First-principles data

Sr2Ga2Al (C2/m, monoclinic) by r²SCAN → ⟨V_Bader⟩(Sr) 22.1 Å^3, ⟨V_Bader⟩(Ga) 37.6 Å^3, ⟨V_Bader⟩(Al) 22.6 Å^3
K2AgSn3S8 (R3m, rhombohedral) by r²SCAN+rVV10 → ⟨V_Bader⟩(K) 22.7 Å^3, ⟨V_Bader⟩(Ag) 16.6 Å^3, ⟨V_Bader⟩(Sn) 14.4 Å^3, ⟨V_Bader⟩(S) 30.2 Å^3